Simulation summary

Crystal & Symmetry & Method & Result \\
\hline
tetragonal Ta$_{4}$TiHf$_{3}$Si$_{9}$P$_{3}$S$_{4}$ & P4mm, #99 & r2SCAN & conventional cell volume 376.6 Å³; number of formula units Z 1 \\
Cs2NaSb & F-43m & r2SCAN+rVV10 & volume of the conventional unit cell (16 atoms) 636.5 Å³ \\
L12 AlNi$_{3}$ & - & AM05 & volume of the unit cell 43.56 Å³; number of atoms in the cell 4 \\
Li2SnGeSe2S2 & Fmm2 & AM05 & volume of the unit cell 701.4 Å³; number of formula units Z 4 \\